Calculated properties

PBEsol+SOC run on antifluorite Na2Se in Fm-3m finished: mean electron mass = 0.23 electron masses
DFT (PBEsol) run on Al4As3Sb in I-42m finished: hole mass (harmonic mean over directions) = 0.210 m_e, shear modulus (Hill average) = 36.12 GPa, Young's modulus (Hill average) = 91.79 GPa, elastic constant C11 = 99.74 GPa, elastic constant C12 = 50.21 GPa
DD-r2SCANH with spin-orbit coupling run on monoclinic BaAu₂Se₂ in C2/m finished: excess of the least direct gap over the band gap by DD-r2SCANH = 0.00 eV
r2SCAN+rVV10 run on rhombohedral Li₄PrZnSb₃ in R3m finished: density = 5.03 g/cm³, energy above competing phases = 30 meV/atom